| compound | symmetry | system | functional | remark | result |
|---|---|---|---|---|---|
| ε-Ti2N | P42/mnm | -3% biaxial strain in the (110) plane, other dimensions held | GFN1-xTB (tight binding) | - | E(ε) − E(0) 29.75 meV atom⁻¹; mean in-plane stress (negative in compression) -14.23 GPa |
| HfS3 | P21/m, No. 11 | +3% uniaxial strain along [100], other dimensions held | rev-vdW-DF2 | - | E(ε) − E(0) 5.666 meV atom⁻¹; uniaxial stress σ (positive in tension) 2.987 GPa |
| ordered Cs0.5K0.5AuCl4 | C2, No. 5 | +3% shear strain between [010] and [001] | PET-MAD-S 1.6+D3(BJ) (machine-learned potential) | - | E(ε) − E(0) 0.934 meV atom⁻¹; τ 0.334 GPa |
| PdF3 | R-3c | +3.6% biaxial strain in the (10-10) plane | r²SCAN | doubtful | E(ε) − E(0) 6.998 meV atom⁻¹ |
| MgAg2SnSe4 | I-42m, No. 121 | -1.5% biaxial strain in the (110) plane | r²SCAN | - | E(ε) − E(0) 2.851 meV atom⁻¹; mean in-plane stress (negative in compression) -1.092 GPa |
| Au4In3Sb3 | P3m1, No. 156 | +2% biaxial strain in the (0001) plane | SevenNet-l3i5 (machine-learned potential) | - | E(ε) − E(0) 3.142 meV atom⁻¹; mean in-plane stress (negative in compression) 1.049 GPa |
| FrCs4HBr4 | I4/m | -1.5% uniaxial strain along [100] | PBEsol | - | E(ε) − E(0) 0.537 meV atom⁻¹; uniaxial stress σ (positive in tension) -0.262 GPa |
| beta-BeO | - | +4.5% biaxial strain in the (110) plane, other dimensions held | MACE-MPA-0 (machine-learned potential) | - | E(ε) − E(0) 41.50 meV atom⁻¹; mean in-plane stress (negative in compression) 18.65 GPa |
| CsI2 | C2/m | +6.75% shear strain between [010] and [100] | r²SCAN | - | E(ε) − E(0) 1.893 meV atom⁻¹; τ 0.163 GPa |
| Cs2Sr2PBi | P4mm, No. 99 | +3% biaxial strain in the (100) plane | r²SCAN | - | E(ε) − E(0) 8.927 meV atom⁻¹; mean in-plane stress (negative in compression) 1.013 GPa |
| D03-ordered Fe3Al | - | +1% biaxial strain in the (111) plane | EAM (force field) | - | E(ε) − E(0) 2.279 meV atom⁻¹; mean in-plane stress (negative in compression) 2.858 GPa |
| TeSe2 | R-3m | +1% biaxial strain in the (0001) plane | r2SCAN+D3(BJ) | - | E(ε) − E(0) 1.558 meV atom⁻¹; mean in-plane stress (negative in compression) 0.901 GPa |
| ordered BaZr0.5Ti0.5O3 | Fm-3m, No. 225 | -1.5% uniaxial strain along [111] | rigid-ion Morse (force field) | - | E(ε) − E(0) 2.550 meV atom⁻¹; uniaxial stress σ (positive in tension) -3.978 GPa |
| GeSnTe2 | P4/mmm | +3% shear strain between [001] and [110] | r²SCAN | - | E(ε) − E(0) 1.936 meV atom⁻¹; τ 0.699 GPa |
| HfSn3SSe7 | P3m1, No. 156 | -2.4% biaxial strain in the (0001) plane | rVV10 | - | E(ε) − E(0) 11.44 meV atom⁻¹; mean in-plane stress (negative in compression) -3.018 GPa |
| Na2FeC5N6H4O3 | Pnnm, No. 58 | -3% biaxial strain in the (001) plane, other dimensions held | PBEsol | - | E(ε) − E(0) 3.113 meV atom⁻¹; mean in-plane stress (negative in compression) -1.339 GPa |
| In3Ga2As3Sb2 | Imm2 | +3% uniaxial strain along [010] | PBEsol | - | E(ε) − E(0) 5.513 meV atom⁻¹; uniaxial stress σ (positive in tension) 2.076 GPa |
| Sc2O2S | P-3m1 | -4.5% uniaxial strain along [0001] | r²SCAN | - | E(ε) − E(0) 17.99 meV atom⁻¹; uniaxial stress σ (positive in tension) -9.189 GPa |
| CsLiZnF6 | P312, No. 149 | +1.5% shear strain between [11-20] and [1-100] | PET-OMat-S (machine-learned potential) | - | E(ε) − E(0) 0.128 meV atom⁻¹; τ 0.155 GPa |
| TiAs2S6 | R3, No. 146 | -1.5% biaxial strain in the (0001) plane | rVV10 | - | E(ε) − E(0) 2.557 meV atom⁻¹; mean in-plane stress (negative in compression) -1.149 GPa |
| ordered In0.5Ga0.5As0.5P0.5 | P-4m2, No. 115 | +1.5% uniaxial strain along [001], other dimensions held | GFN1-xTB (tight binding) | - | E(ε) − E(0) 1.549 meV atom⁻¹; uniaxial stress σ (positive in tension) 1.342 GPa |
| In2BiSbS6 | Pmn21 | +0.75% biaxial strain in the (100) plane | MACE-MPA-0 (machine-learned potential) | - | E(ε) − E(0) 0.354 meV atom⁻¹; mean in-plane stress (negative in compression) 0.285 GPa |
| Bi2TeO6 | Aea2 | +1.5% biaxial strain in the (001) plane | SevenNet-l3i5 (machine-learned potential) | - | E(ε) − E(0) 4.066 meV atom⁻¹; mean in-plane stress (negative in compression) 3.019 GPa |
| ordered PbSnSe0.5S1.5 | Cmmm, No. 65 | +1% uniaxial strain along [001] | r²SCAN | - | E(ε) − E(0) 0.500 meV atom⁻¹; uniaxial stress σ (positive in tension) 0.618 GPa |
| Nb4Co3Ni3Cu2 | Pm, No. 6 | -0.8% biaxial strain in the (001) plane | PET-MAD-S 1.6 (machine-learned potential) | - | E(ε) − E(0) 1.850 meV atom⁻¹; mean in-plane stress (negative in compression) -2.852 GPa |
| wurtzite-stannite Ag2HgSnSe4 | - | +2% uniaxial strain along [001], other dimensions held | r²SCAN | - | E(ε) − E(0) 2.743 meV atom⁻¹; uniaxial stress σ (positive in tension) 1.585 GPa |
| SrIrGe3 | I4mm, No. 107 | -0.75% uniaxial strain along [110] | MACE-MPA-0 (machine-learned potential) | - | E(ε) − E(0) 0.292 meV atom⁻¹; uniaxial stress σ (positive in tension) -0.603 GPa |
| Cu2HgSnS4 | I-42m | -1.5% uniaxial strain along [100] | PET-OMAD-S (machine-learned potential) | - | E(ε) − E(0) 0.480 meV atom⁻¹; uniaxial stress σ (positive in tension) -0.484 GPa |
| AgCu2I4 | P-42m, No. 111 | -2.4% biaxial strain in the (001) plane | PBEsol | - | E(ε) − E(0) 3.409 meV atom⁻¹; mean in-plane stress (negative in compression) -0.718 GPa |
| zinc blende BeSe | F-43m, No. 216 | +1.12% shear strain between [001] and [110] | r2SCAN-L | - | E(ε) − E(0) 0.453 meV atom⁻¹; τ 0.760 GPa |
| Pt3Ir2Co5 | P3m1, No. 156 | +2.25% biaxial strain in the (0001) plane, other dimensions held | r²SCAN | doubtful | E(ε) − E(0) 23.24 meV atom⁻¹ |
| AuIrS2 | R-3m, No. 166 | +2% uniaxial strain along [0001] | PBEsol | - | E(ε) − E(0) 5.643 meV atom⁻¹; uniaxial stress σ (positive in tension) 4.810 GPa |